DFT results

compound & space group & theory & mean imaginary part of the interband dielectric function from 800 to 2500 nm \\
\hline
Ti$_{3}$NiAl$_{3}$Si$_{2}$ & P-62m, no. 189 & r2SCAN & 35 \\
MgRhGa2 & Cmcm & r2SCAN & 27 \\